{"compound": "tin tungstate", "space_group": "Cmmm, No. 65", "method": "r²SCAN shifted to the HSE06 gap", "refractive index at long wavelengths": 2.51, "electronic permittivity": 6.28, "refractive index at 589 nm": 2.72, "birefringence at long wavelengths": 0.705, "birefringence at 589 nm": 1.121, "onset of direct absorption at 1 per μm [eV]": 1.58}
{"compound": "Sc2Zr8O19", "space_group": "P-4m2", "method": "r²SCAN shifted to the HSE06 gap", "refractive index at long wavelengths": 2.15, "electronic permittivity": 4.62, "refractive index at 589 nm": 2.19, "birefringence at long wavelengths": 0.064, "birefringence at 589 nm": 0.069, "Abbe number": 38}
{"compound": "NaMnTiS3", "space_group": "P-1, No. 2", "method": "r²SCAN shifted to the HSE06 gap", "refractive index at long wavelengths": 2.65, "electronic permittivity": 7.04, "refractive index at 589 nm": 3.14, "birefringence at long wavelengths": 0.542, "birefringence at 589 nm": 1.527, "onset of direct absorption at 1 per μm [eV]": 1.78}
{"compound": "NaAgTiCl6", "space_group": "P312, No. 149", "method": "r²SCAN+rVV10 shifted to the HSE06 gap", "refractive index at long wavelengths": 2.02, "electronic permittivity": 4.10, "refractive index at 589 nm": 2.30, "birefringence at long wavelengths": 0.086, "birefringence at 589 nm": 0.231, "onset of direct absorption at 1 per μm [eV]": 2.40}